First-principles data

Crystal & Space group & Theory & Remark & Elastic Debye temperature [K] \\
\hline
KIrSe$_2$ & R$\bar{3}$m & PBEsol & - & 256.1 \\
NiCuBi$_2$ & P$\bar{3}$m1 & HISS & - & 217.3 \\
Cu$_2$CdSnSSe$_3$ & Cm & PET-OMAD-S (machine-learned potential) & - & 223.9 \\
γ-MgH$_2$ & - & vdW-DF-C09 & - & 733.7 \\
TaPt$_2$Ni & I$\bar{4}$m2 & EAM (force field) & - & 217.2 \\
VCr$_3$S$_6$ & R$\bar{3}$ & PBEsol & not the ground state & 482.0 \\